Computed values

cubic cesium silver bismuth chloride was studied in derived from G0W0 from HSE06, where its ΔE_g (G₀W₀ − HSE06) equals 0.95 eV.
K2PdBrF3 (space group Pma2) was studied in derived from G0W0 from HSE06, where its ΔE_g (G₀W₀ − HSE06) equals 2.06 eV.